First-principles data

Within HSE06 with spin-orbit coupling, CaIn2SbAs (P-3m1) is found to have a HSE06+SOC band gap of 0.21 eV and a signed inversion gap at the HSE06 level (positive if normal, negative if inverted) of 0.26 eV.